formula  space group  theory  average first-shell bond length around the Pb site [angstrom]
Pb9SeTe2  C2/m, no. 12  DFT-r2SCAN  3.564